Simulation summary

crystal & symmetry & functional & result \\
\hline
PdAgP & F$\bar{4}$3m, #216 & SCAN & volume of the conventional unit cell 199.2 Å³; number of atoms in the cell 12; volume per atom 16.60 Å³ \\
Sr2Ge3Se8 & C2/m & PBEsol & volume of the conventional unit cell (Z = 2) 685.1 Å³; volume per atom 26.35 Å³ \\
Ni2Rh5 & I4/mmm & r2SCAN & volume of the conventional unit cell 181.3 Å³; number of atoms in the cell 14 \\
CmPt$_{2}$ & Fd$\bar{3}$m, #227 & PBEsol & volume of the conventional unit cell (24 atoms) 444.0 Å³ \\
Sc3InO6 & Ia-3 & r2SCAN & volume of the conventional unit cell 976.8 Å³; number of formula units Z 8 \\
GaAl5P5As & Cm & PET-OMat-S (machine-learned potential) & volume of the conventional unit cell (Z = 2) 511.2 Å³ \\
Li2CoGaO4 & P63mc & r2SCAN+U & volume of the conventional unit cell 139.7 Å³; number of formula units Z 2 \\
Na$_{2}$Zn$_{3}$Se$_{4}$O$_{12}$ & C2/c, #15 & PBEsol & volume of the conventional unit cell (Z = 4) 1200 Å³ \\
SnCrLiO$_{4}$ & Imma, #74 & PBE+U & volume of the conventional unit cell (Z = 4) 329.6 Å³ \\
AuPt$_{5}$K$_{3}$ & Imma, #74 & r2SCAN & volume of the conventional unit cell (36 atoms) 713.9 Å³; volume per atom 19.83 Å³ \\
Cu5Si & P-62m & HSE06 & volume of the conventional unit cell (6 atoms) 71.75 Å³ \\
SnPd$_{2}$Li$_{3}$ & Fddd, #70 & r2SCAN & volume of the conventional unit cell 732.5 Å³; number of atoms in the cell 48 \\
Ru$_{3}$Cr & Pmmn, #59 & HSE06 & volume of the conventional unit cell 102.1 Å³; number of atoms in the cell 8; volume per atom 12.76 Å³ \\
SnHfSr$_{3}$O$_{7}$ & I4mm, #107 & r2SCAN & volume of the conventional unit cell (24 atoms) 347.0 Å³ \\
monoclinic barium calcium aluminum oxide BaCaAl$_4$O$_8$ & Pm & HSE06 & volume of the conventional unit cell (14 atoms) 157.6 Å³ \\
WSnSrO$_{5}$ & Pnma, #62 & r2SCAN & volume of the conventional unit cell (32 atoms) 452.2 Å³ \\
AlTaNi$_{2}$ & Fm$\bar{3}$m, #225 & PET-OMATPES (a learned potential that was trained on r2SCAN), at its own relaxed structure and not DFT's & volume of the conventional unit cell 209.1 Å³; number of atoms in the cell 16 \\
Al$_{2}$CuCo & Cmme, #67 & r2SCAN & volume of the conventional unit cell (Z = 4) 194.2 Å³; volume per atom 12.14 Å³ \\
Be$_{2}$LaH$_{7}$ & Pa$\bar{3}$, #205 & r2SCAN & volume of the conventional unit cell (40 atoms) 372.0 Å³ \\
MoNb$_{2}$TaP$_{4}$ & P3m1, #156 & r2SCAN & volume of the conventional unit cell 124.3 Å³; number of atoms in the cell 8; volume per atom 15.54 Å³ \\
LaLuCu2O4 & P-3m1 & r2SCAN & volume of the conventional unit cell (Z = 1) 131.0 Å³ \\
ReMo$_{2}$S$_{5}$Te & Cm, #8 & r2SCAN+D3(BJ) & volume of the conventional unit cell 346.3 Å³; number of formula units Z 2 \\
AlNiY & P$\bar{6}$2m, #189 & rev-vdW-DF2 & volume of the conventional unit cell (Z = 3) 161.4 Å³ \\
W$_{2}$YRbO$_{8}$ & P4/nnc, #126 & HSE06 & volume of the conventional unit cell 372.2 Å³; number of formula units Z 2; volume per atom 15.51 Å³ \\
PtSnS$_{2}$Se$_{2}$ & P2/m, #10 & LDA & volume of the conventional unit cell (6 atoms) 128.0 Å³ \\
TiVCu3Cd3 & P4mm & PBEsol & volume of the conventional unit cell 124.1 Å³; number of atoms in the cell 8 \\
NiSrBr$_{6}$ & R$\bar{3}$, #148 & MS0 & volume of the conventional unit cell (hexagonal axes, 24 atoms) 717.7 Å³; volume per atom 29.91 Å³ \\
Ir$_{7}$Ta & Fm$\bar{3}$m, #225 & PBEsol & volume of the conventional unit cell (32 atoms) 460.3 Å³; volume per atom 14.38 Å³ \\
BaIrP & Cmce & PET-OMat-S (machine-learned potential) & volume of the conventional unit cell 607.3 Å³; number of formula units Z 8; volume per atom 25.31 Å³ \\
HfCdN$_{2}$ & R$\bar{3}$m, #166 & r2SCANh & volume of the conventional unit cell (hexagonal axes, 12 atoms) 151.3 Å³ \\
Ga$_{2}$InCu$_{3}$S$_{3}$Se$_{3}$ & P31m, #157 & PBEsol & volume of the conventional unit cell (12 atoms) 251.7 Å³; volume per atom 20.98 Å³ \\
V$_{17}$Er$_{2}$B$_{3}$ & R$\bar{3}$m, #166 & PBE & volume of the conventional unit cell (hexagonal axes, 66 atoms) 959.0 Å³ \\